Q: What does DFT (r2SCAN) give for Nd3CuSiS7 (P63)?
A: The conduction-band effective mass is 0.84 m0.

Q: What does DFT (r2SCAN) give for orthorhombic SrAu3Al2 (#62)?
A: The product of resistivity and electron mean free path along the least favourable axis is 26.3 ×10⁻¹⁶ Ω m².

Q: What does r2SCAN+U give for monoclinic RbCr3O5 (#12)?
A: The magnetization is 0.33 T.

Task: estimate the r2SCAN+rVV10 result for C6H4N2O2S3 (P21/c).
Answer: distance to the convex hull 347 meV per atom, cohesive energy per atom 4.77 eV atom⁻¹ and theoretical density 1.83 g/cc

Q: What does r2SCAN+U give for vanadomalayaite (CaVSiO5) (remark: the magnetic order is undecided)?
A: The maximum local magnetic moment is 0.79 Bohr magnetons, the magnetization is 0.00 T and the energy gain of the FM state over the most stable alternative spin configuration is -1 meV per magnetic atom.

Q: What does DFT (r2SCAN) give for orthorhombic Mg8AuZn2 (#71)?
A: The C44 is 46.5 GPa, the C55 is 23.2 GPa and the C66 is 51.7 GPa.

Q: What does DFT (r2SCAN) give for TlAg2VS4 (I-42m)?
A: The average atomic basin volume of thallium from Bader analysis is 28.7 Å^3, the average atomic basin volume of silver from Bader analysis is 21.5 Å^3, the average atomic basin volume of vanadium from Bader analysis is 9.9 Å^3 and the average atomic basin volume of sulfur from Bader analysis is 26.5 Å^3.

Task: estimate the HSE06+D3 result for ZnBe3Te4 (Pmn21).
Answer: formation energy per atom -0.5 eV atom⁻¹